Computed values

At the r2SCAN meta-GGA level, a SnP$_{2}$N$_{4}$(100) slab in No. 35 (outermost layer a half-occupied layer of Sn$_{4}$N$_{4}$, subsurface 4 P) shows a lowest empty surface level below the bottom of the conduction band of 0.72 eV and a directionally averaged tensile surface stress of 0.4 N/m. According to r2SCAN meta-GGA, Fe$_{3}$PtNi$_{3}$ in No. 107 has an electronic DOS in a window of about ±0.4 eV centered on the Fermi energy of 0.847 states/eV per atom, a spin polarization near the Fermi level of -61.66 % and a highest spin moment of any atom of 2.985 Bohr magnetons. According to r2SCAN+rVV10 shifted to the HSE06 gap, TlGdSeS in R3m has a theoretical E$_{onset}$ − E$_{g}$ of 0.90 eV, a direct absorption onset at α = 10 μm⁻¹ of 3.38 eV, an optical absorption coefficient for vertical transitions at a wavelength of 589 nm of 0.0077 per μm and an ideal solar cell efficiency for a 0.5 μm thick absorber with direct absorption only of 5.2 %. According to r2SCAN meta-GGA, TiPdAgAl in No. 216 has an unscreened free-carrier plasma energy ħω_p of 3.36 eV, a lowest plasmon excitation energy of 13.18 eV, an interband transition threshold of 0.31 eV, a solar absorptance of an opaque sample of 49 %, a visible light transmittance of a 10 nm film of 33 % and an average interband dielectric loss factor ε″ over the 800–2500 nm band of 32. According to r2SCAN+rVV10, C14H17N3 in P-1 has a theoretical band gap of 2.84 eV. At the the study of a defect (r2SCAN+rVV10, against HSE06's band edges) level, an antimony-for-sulfur substitution in Zn$_{5}$In$_{4}$Ga$_{4}$S$_{17}$ in No. 82 shows a formation energy of the defect with the Fermi level at mid-gap, under growth conditions that favour it of 1.54 eV. At the r2SCAN+rVV10 with HSE06 band edges level, Imma Zn2SnO4(100) [spinel (110)] on F-43m ScNiBi(110) shows a VBO (film − the substrate) of -2.38 eV and a CBO (film − the substrate) of 0.23 eV. At the r2SCAN+rVV10 level, Na$_{4}$VSe$_{4}$ in No. 137 shows a saturation magnetization of 0.052 T and a spin polarisation at the Fermi level of 100 %. According to r2SCAN with HSE06 band edges, P on Hf's site in monoclinic HfO2 in P21/c has a ZPL position for electron capture by a center of charge 0 of 3.02 eV, a Franck-Condon shift d$_{FC}$ for capture of an electron by a center of charge 0 of 1.42 eV, a mean phonon energy ħω for electron capture at q = 0 of 87 meV, a HR factor S, lower limit (e⁻ capture, charge state 0) of 16.4, a classical barrier for nonradiative electron capture in the 0 charge state of 0.46 eV and a peak photon energy emitted if electron capture by the 0 charge state is radiative of 1.61 eV. At the r2SCAN meta-GGA level, an YAg/Si(110) Schottky junction shows an interfacial energy per unit area (γ$_{int}$) of -1.09 J m-2. According to r2SCANh, diantimony pentoxide in No. 15 has a total magnetic moment per atom of 0.00 μB/atom. At the r2SCAN meta-GGA level, ScRhIn in No. 62 shows an unscreened free-carrier plasma energy ħω_p of 3.47 eV, a lowest of the three principal unscreened plasma energies of 2.38 eV, a lowest plasmon excitation energy of 13.51 eV, a solar absorptance of an opaque sample of 42 %, a visible light transmittance of a 10 nm film of 20 % and a hyperbolic bandwidth of 0.00 eV. According to r2SCAN meta-GGA, Mn$_{3}$Ta$_{2}$Se$_{8}$ in No. 55 has an average Bader charge of Mn of 0.94 e, an average Bader charge of Ta of 1.63 e and an average Bader charge of Se of -0.76 e. At the r2SCAN meta-GGA level, GeSi$_{7}$C$_{2}$ in No. 160 (pressurized to 4 GPa) shows a change in cell volume of -3.416 %. According to r2SCAN meta-GGA, CuAlSnS$_{4}$ in No. 74 has a root-mean-square displacement of tin atoms along a at 298 K of 0.088 Å, an RMS atomic displacement (Sn, b axis, 298 K) of 0.077 Å, a root-mean-square displacement of tin along the c axis at 298 K of 0.081 Å, a root-mean-square displacement of sulfur atoms along a at 298 K of 0.079 Å, an RMS atomic displacement (S, b axis, 298 K) of 0.081 Å and a root-mean-square displacement of sulfur along the c axis at 298 K of 0.080 Å. According to r2SCAN meta-GGA, Nb3W in Fm-3m has a 4d-projected electron count per Nb site in the occupied bands of 4.2, a band center ε_4d − E$_{F}$ of occupied Nb states of -1.81 eV, a 5d-projected electron count per W site in the occupied bands of 4.9 and a band center ε_5d − E$_{F}$ of occupied W states of -1.88 eV.